Task: estimate the ensemble Monte Carlo (on r²SCAN's valleys corrected by HSE06) result for Cd5P2I4 (#157) (bands: hse06, direction: fastest, kelvin: 300, field: 100, length: 50).
Answer: maximum drift velocity of electrons 1.10 10⁷ cm/s, field at which electrons reach 90% of their maximum velocity 31 kV/cm, field at the electrons' peak velocity 40 kV/cm, fall of the electrons' velocity between the field of its maximum and twice that field 33 %, drift velocity of electrons at 100 kV/cm 0.62 10⁷ cm/s and mean energy of electrons at 100 kV/cm 0.737 eV

Q: What does r²SCAN give for cubic Laves phase Mo2Hf?
A: The mean linear thermal expansion (1000 K) is 5.4 ppm/K and the mean linear thermal expansion (1300 K) is 5.4 ppm/K.